DFT results

## tetragonal ZrO2
PW91 results
unit-cell volume (Z = 2): 69.06 Å³

## Sr8Sb4OH2 in I4/mmm, #139
vdW-DF results
unit-cell volume (Z = 2): 911.5 Å³

## CsCl-type TaMo
DFT-PBEsol results
unit-cell volume: 32.66 Å³
number of formula units Z: 1

## Tl2NbSCl5 in I4mm, #107
DFT-r2SCAN results
unit-cell volume: 489.0 Å³
number of atoms in the cell: 18
volume per atom: 27.17 Å³